DFT results

formula & space group & functional & result \\
\hline
TlAgSiSe$_{4}$ & I$\bar{4}$ & WC & conventional cell volume (Z = 2) 352.5 Å³; volume per atom 25.18 Å³ \\
HfAgTlS$_{3}$ & P2$_{1}$/m & r2SCAN meta-GGA & conventional cell volume 279.5 Å³; number of formula units Z 2 \\